First-principles data

## Sr3Ag3Ga in C2/m
DFT (r2SCAN) results
cell volume V: 808.9 Å³
number of atoms in the cell: 28
volume per atom: 28.89 Å³

## SmRhGe3 in I4mm
DFT (r2SCAN) results
volume of the conventional unit cell: 191.6 Å³
number of formula units Z: 2

## Lu3YAc4O12 in P-1
DFT (r2SCAN) results
cell volume V: 310.0 Å³
number of atoms in the cell: 20

## Co4CuAgAl4 in Pm
DFT (PBEsol) results
volume of the unit cell: 125.3 Å³
number of atoms in the cell: 10

## Y9Co2Zn8 in Cmmm
DFT (r2SCAN) results
unit cell volume (38 atoms): 829.2 Å³

## Mn6Co5Ge in P3m1
DFT (r2SCAN) results
unit cell volume: 144.0 Å³
number of formula units Z: 1
volume per atom: 12.00 Å³

## SrCd2Cl6 in C2/m
DFT (LDA) results
unit cell volume (18 atoms): 473.2 Å³
volume per atom: 26.29 Å³

## antiferroelectric orthorhombic PbHfO3
DFT (PBE) results
cell volume (40 atoms): 572.2 Å³

## Zr2Ti2Ge3 in C2/m
PET-OMat-S (machine-learned potential) results
volume of the unit cell (Z = 2): 283.7 Å³

## MgGa2SiN4 in I-42m
optB86b-vdW results
unit cell volume: 178.1 Å³
number of atoms in the cell: 16

## GaAlSb2 in R3m
PET-OMAD-S (machine-learned potential) results
conventional cell volume (hexagonal axes): 346.0 Å³
number of atoms in the cell: 12

## CdSnF6 in R-3
PET-MAD-S 1.6 (machine-learned potential) results
volume of the conventional unit cell (hexagonal axes): 358.1 Å³
number of atoms in the cell: 24
volume per atom: 14.92 Å³